Computed values

When Nd2Zn6SnGe2 [Amm2] is calculated with DFT (r2SCAN), the unit-cell volume (Z = 2) is 427.9 Å³. When TiFe₂Sn [#123] is calculated with rVV10, the volume of the unit cell is 56.21 Å³ and the number of atoms in the cell is 4. We ran DFT (PBEsol) on Ti₃FeTe₆ [#148] and found that its volume of the unit cell (hexagonal axes, Z = 3) is 662.0 Å³. We ran DFT (PBEsol) on ZnHg₃S₄ [#160] and found that its unit cell volume (hexagonal axes) is 572.8 Å³ and its number of formula units Z is 3. We ran DFT (PBEsol) on ZnLiAl [#99] and found that its unit cell volume is 49.94 Å³ and its number of formula units Z is 1. We ran hybrid DFT (HSE06) on Mg₂SeTe [#123] and found that its unit-cell volume is 93.11 Å³ and its number of formula units Z is 1. We ran hybrid DFT (HSE06) on TaNb₅Ir₂ [#139] and found that its unit cell volume is 269.8 Å³, its number of formula units Z is 2 and its volume per atom is 16.86 Å³. We ran rev-vdW-DF2 on tetragonal tin monoxide and found that its conventional cell volume (Z = 2) is 71.96 Å³. We ran r2SCAN+U on CaV₃O₅ [#11] and found that its conventional cell volume (Z = 2) is 189.9 Å³ and its volume per atom is 10.55 Å³. We ran r2SCAN+rVV10 on NaH₂P₃O₆F₆ [#15] and found that its conventional cell volume is 959.0 Å³ and its number of formula units Z is 4. When BaFe₄O₇ [#163] is calculated with r2SCAN+U, the cell volume is 319.4 Å³ and the number of atoms in the cell is 24. We ran DFT (r2SCAN) on PbNbF₆ [#166] and found that its unit cell volume (hexagonal axes, 24 atoms) is 522.7 Å³ and its volume per atom is 21.78 Å³. When CsKGe₂Br₆ [#6] is calculated with DFT (PBEsol), the unit cell volume is 345.3 Å³, the number of formula units Z is 1 and the volume per atom is 34.53 Å³. When La₂Y₂Ge₂O [#139] is calculated with SevenNet-0 (machine-learned potential), the unit cell volume (Z = 2) is 346.3 Å³. We ran PET-OMat-S (machine-learned potential) on Ru2RhNiAl4 [R-3m] and found that its conventional cell volume (hexagonal axes, Z = 3) is 315.0 Å³. We ran hybrid DFT (HSE06) on K2PbF2I4 [I4/mmm] and found that its conventional cell volume (Z = 2) is 663.8 Å³. We ran PET-OMAD-S (machine-learned potential) on WRh₃ [#221] and found that its unit cell volume is 55.50 Å³ and its number of atoms in the cell is 4. When Nb (niobium) is calculated with BLYP, the volume of the conventional unit cell is 37.62 Å³ and the number of atoms in the cell is 2. When Ga₃Al₃NAs₅ [#6] is calculated with DFT (PBEsol), the unit cell volume (12 atoms) is 243.2 Å³. We ran OFR2 on Sc₂TiO [#194] and found that its cell volume (Z = 2) is 125.8 Å³. When AgBeAs [#194] is calculated with DFT (r2SCAN), the conventional cell volume (Z = 2) is 100.9 Å³. When Co₄AgRuAl₄ [#10] is calculated with HSEsol (remark: doubtful), the volume of the conventional unit cell is 133.2 Å³ and the number of formula units Z is 1. When hcp Fe [P63/mmc] is calculated with DFT (r2SCAN), the unit cell volume is 24.34 Å³, the number of atoms in the cell is 2 and the volume per atom is 12.17 Å³. We ran EAM (force field) on TaNi₅ [#216] and found that its unit cell volume (Z = 4) is 284.6 Å³ and its volume per atom is 11.86 Å³. We ran DFT (r2SCAN) on Tl₄WO₅ [#79] and found that its conventional cell volume is 364.6 Å³ and its number of formula units Z is 2. We ran DFT (PBEsol) on BaRuNiO₆ [#149] and found that its unit cell volume (9 atoms) is 122.8 Å³ and its volume per atom is 13.65 Å³. When NiAl (nickel monoaluminide) [#166] is calculated with DFT-LDA, the volume of the conventional unit cell (hexagonal axes, Z = 3) is 71.21 Å³ and the volume per atom is 11.87 Å³. When La4FeSb9 [C2/m] is calculated with DFT (PBE), the volume of the unit cell is 1635 Å³ and the number of atoms in the cell is 56. We ran r2SCAN+U on CrTi₆O₁₂ [#2] and found that its volume of the conventional unit cell (38 atoms) is 383.4 Å³. When UNCl (uranium nitride chloride) [#129] is calculated with DFT (PBE), the unit cell volume (Z = 2) is 124.3 Å³ and the volume per atom is 20.71 Å³. When Eu₂STe [#123] is calculated with DFT (r2SCAN), the unit cell volume is 121.6 Å³ and the number of formula units Z is 1. When Cu6Zn5Ge [P2/m] is calculated with DFT (r2SCAN), the cell volume V is 151.8 Å³, the number of formula units Z is 1 and the volume per atom is 12.65 Å³.